Simulation summary

## Cr1 In2 O6 Zn1 (P1)
r²SCAN+U results
average electron effective mass: 6.90 m₀

## C5 Fe1 O5 (C2/c), P = 1 GPa
HSE06+D3 results
d_max from Fe to its first coordination shell: 1.795 Å
(V − V_0)/V_0: -8.133 %

## rock-salt PaN(100)/CsCl-type PrHg(100)
r²SCAN+rVV10 results
W_sep: 1.85 J/m²
shortest distance across the interface: 2.64 Å
work function difference (film minus the substrate): -0.412 eV

## Cd1 Ge1 Ir1 O6 (P3̄1c)
r2SCAN results
m_n* parallel to the (001) plane: 1.3 m₀
electron effective mass along c: 14 m₀